Computed values

HSE06 run on SnPb2STe2 (Imm2) finished: cell volume V = 375.0 Å³, number of atoms in the cell = 12
PBE run on TiMo2 (Fmmm) finished: cell volume V = 190.8 Å³, number of formula units Z = 4